DFT (PBEsol) run on tetragonal Ga₄Ir₅Nb in P4/mmm finished: unit-cell volume (Z = 1) = 141.0 Å³, volume per atom = 14.10 Å³
r2SCAN meta-GGA run on Ti10Sn6Sb in P-31m finished: unit cell volume = 324.5 Å³, number of formula units Z = 1
r2SCAN meta-GGA run on rhombohedral Bi₂HfMgO₆ in R3 finished: unit cell volume (hexagonal axes) = 405.0 Å³, number of formula units Z = 3
PET-MAD-S 1.6 (machine-learned potential) run on tetragonal CSi₃ in P4̄m2 finished: volume of the unit cell = 57.97 Å³, number of atoms in the cell = 4, volume per atom = 14.49 Å³
PET-OMAD-S (machine-learned potential) run on tetragonal Au₂RhY in P4/mmm finished: unit-cell volume = 70.09 Å³, number of formula units Z = 1
HSE06 hybrid DFT run on cubic CuLuPdSn in F4̄3m finished: unit-cell volume = 290.9 Å³, number of formula units Z = 4
MACE-MPA-0 (machine-learned potential) run on orthorhombic CaCuP₂ in Cmcm finished: unit cell volume = 281.8 Å³, number of formula units Z = 4
DFT-LDA run on AlPbTe3 in P-31m finished: unit cell volume (10 atoms) = 302.4 Å³, volume per atom = 30.24 Å³
HISS run on hexagonal Ge₂Hf₃Ru₃Si in P6̄2m finished: volume of the unit cell = 140.9 Å³, number of formula units Z = 1
PBE+U run on hexagonal Gd₃Mg₂Tl₂ in P6₃/mmc finished: unit cell volume = 806.7 Å³, number of formula units Z = 4
r2SCAN meta-GGA run on Mn2Co8Ir10B in P63/mmc finished: volume of the conventional unit cell (42 atoms) = 544.7 Å³, volume per atom = 12.97 Å³
r2SCAN meta-GGA run on ZnHg2In3P3S3 in Cm finished: volume of the conventional unit cell (Z = 2) = 595.9 Å³
DFT-LDA run on rhombohedral antimony selenide in R3̄m finished: volume of the conventional unit cell (hexagonal axes, Z = 3) = 379.1 Å³
MACE-MPA-0+D3(BJ) (machine-learned potential) run on zinc-blende magnesium sulfide finished: cell volume (8 atoms) = 179.2 Å³
DFT (PBEsol) run on tetragonal AgBr₇K₂ in I4/mmm finished: cell volume (20 atoms) = 673.2 Å³
r2SCAN+U run on orthorhombic neodymium cobaltite in Pnma finished: cell volume V (20 atoms) = 215.6 Å³
DFT (PBEsol) run on trigonal Al₂As₃GaIn₃Sb₃ in P31m finished: cell volume V = 342.1 Å³, number of atoms in the cell = 12
r2SCAN+U+rVV10 run on orthorhombic AgCl₅CuK₂ in Cmc2₁ finished: conventional cell volume (36 atoms) = 883.4 Å³
r2SCAN+rVV10 run on tetragonal CClN in I4mm finished: unit cell volume (6 atoms) = 137.1 Å³
r2SCAN meta-GGA run on orthorhombic CaMgSr₂ in Imm2 finished: cell volume = 349.6 Å³, number of formula units Z = 2, volume per atom = 43.70 Å³
GFN1-xTB (tight binding) run on zinc-blende GaN in F-43m finished: unit cell volume (8 atoms) = 103.3 Å³
r2SCAN meta-GGA run on hexagonal Ba₃InN₃ in P6₃/m finished: cell volume V = 337.8 Å³, number of atoms in the cell = 14
r2SCAN+rVV10 run on Sc3SbTe2 in Immm finished: unit cell volume = 302.3 Å³, number of formula units Z = 2
AM05 run on tetragonal Al₃BiTe₂ in I4/mmm finished: cell volume (12 atoms) = 294.8 Å³